Crystal; Symmetry; Method; Result
lead manganese iodide Pb2MnI6; P-31m; r²SCAN+U+rVV10; "electron effective mass for density of states calculations 1.1 m0; effective conduction band density of states (300 K) 2.7e+19 cm⁻³; separation between the lowest conduction band and the next one of the same spin 0.03 eV; effective mass of a hole (m*h) 0.87 m0; mdh* 1.0 m0; effective DOS Nv (T = 300 K) 2.6e+19 cm⁻³"
calcium iron hydride Ca2FeH6; Fm-3m; DFT (r2SCAN); "electron effective mass for density of states calculations 2.3 m0; effective conduction band density of states (300 K) 9e+19 cm⁻³; ΔE to next CB 1.39 eV; effective mass of a hole (m*h) 20 m0; valence-band separation Ev1 − Ev2 0.00 eV"
sodium lithium cobalt bromide NaLiCoBr4; I-4; r²SCAN+U+rVV10; "electron effective mass for density of states calculations 15 m0; effective conduction band density of states (300 K) 1.4e+21 cm⁻³; separation between the lowest conduction band and the next one of the same spin 0.00 eV; separation between the spin-up and spin-down conduction band minima 1.31 eV; effective mass of a hole (m*h) 2.1 m0; mdh* 1.3 m0"
CsKSb2O4; C2; DFT (r2SCAN); "electron effective mass for density of states calculations 1.5 m0; effective conduction band density of states (300 K) 4.4e+19 cm⁻³; ΔE to next CB 1.09 eV; effective mass of a hole (m*h) 3.3 m0; mdh* 7.9 m0; effective DOS Nv (T = 300 K) 5.6e+20 cm⁻³"
C14H20Cl4N2O4U; P-1; r²SCAN+rVV10; "electron effective mass for density of states calculations 29 m0; effective conduction band density of states (300 K) 3.9e+21 cm⁻³; ΔE to next CB 0.15 eV; effective mass of a hole (m*h) 33 m0; mdh* 13 m0; effective DOS Nv (T = 300 K) 1.2e+21 cm⁻³"
Ba2AlSbS5; Pnma; r²SCAN+rVV10; "electron effective mass for density of states calculations 1.3 m0; effective conduction band density of states (300 K) 3.6e+19 cm⁻³; ΔE to next CB 0.04 eV; effective mass of a hole (m*h) 1.9 m0; mdh* 3.9 m0; effective DOS Nv (T = 300 K) 1.9e+20 cm⁻³"
TlCu(CO3)(OH); P63/m; r²SCAN+rVV10; "electron effective mass for density of states calculations 14 m0; effective conduction band density of states (300 K) 1.3e+21 cm⁻³; separation between the lowest conduction band and the next one of the same spin 0.00 eV; separation between the spin-up and spin-down conduction band minima 1.33 eV; effective mass of a hole (m*h) 4.2 m0; mdh* 4.2 m0"
potassium dysprosium holmium selenide K2DyHoSe4; P2/m; r²SCAN+rVV10; "electron effective mass for density of states calculations 1.3 m0; effective conduction band density of states (300 K) 3.6e+19 cm⁻³; ΔE to next CB 0.00 eV; effective mass of a hole (m*h) 0.69 m0; mdh* 1.3 m0; effective DOS Nv (T = 300 K) 3.8e+19 cm⁻³"